First-principles data

BeCdSe₂ (space group Pna2₁) | r2SCAN meta-GGA | lattice thermal conductivity along the a axis at 300 K from the Boltzmann transport equation with r2SCAN: 6.08 W/(m K) | lattice thermal conductivity along the b axis at 300 K (BTE, r2SCAN): 7.13 W/(m K) | lattice contribution to the c-axis thermal conductivity at 300 K from Boltzmann transport theory at the r2SCAN level: 6.73 W/(m K) | Λ at κ_cum/κL = 0.5 (r2SCAN phonon BTE, 300 K): 258.0 nm | average lattice thermal conductivity κL at 300 K without isotope scattering (Boltzmann transport equation, r2SCAN): 6.79 W/(m K) | 4ph scattering rate Γ_4ph normalised by the total rate for heat-carrying modes at 300 K (BTE with r2SCAN force constants): 9.8 %
4H polytype of indium(III) antimonide | r2SCAN+rVV10 | lattice thermal conductivity along the a axis at 300 K from the Boltzmann transport equation with r2SCAN: 11.38 W/(m K) | lattice thermal conductivity along the b axis at 300 K (BTE, r2SCAN): 11.38 W/(m K) | lattice contribution to the c-axis thermal conductivity at 300 K from Boltzmann transport theory at the r2SCAN level: 11.35 W/(m K) | Λ at κ_cum/κL = 0.5 (r2SCAN phonon BTE, 300 K): 236.2 nm | average lattice thermal conductivity κL at 300 K without isotope scattering (Boltzmann transport equation, r2SCAN): 11.43 W/(m K) | 4-phonon to total scattering rate ratio τ_4ph⁻¹/τ_tot⁻¹ for heat-carrying modes at 300 K (r2SCAN with dispersion correction): 23 %; vs measured: InSb (cubic, F-43m): thermal conductivity 0.17 W/(cm K) (300 K); InSb (zincblende, F-43m): thermal conductivity 18 W/(m K) (298 K)
stannite CdCu₂SiTe₄ | r2SCAN+rVV10 | lattice thermal conductivity along the a axis at 300 K from the Boltzmann transport equation with r2SCAN: 5.43 W/(m K) | lattice thermal conductivity along the b axis at 300 K (BTE, r2SCAN): 5.43 W/(m K) | lattice contribution to the c-axis thermal conductivity at 300 K from Boltzmann transport theory at the r2SCAN level: 4.28 W/(m K) | Λ at κ_cum/κL = 0.5 (r2SCAN phonon BTE, 300 K): 121.6 nm | average lattice thermal conductivity κL at 300 K without isotope scattering (Boltzmann transport equation, r2SCAN): 5.12 W/(m K) | 4-phonon to total scattering rate ratio τ_4ph⁻¹/τ_tot⁻¹ for heat-carrying modes at 300 K (r2SCAN with dispersion correction): 17.3 %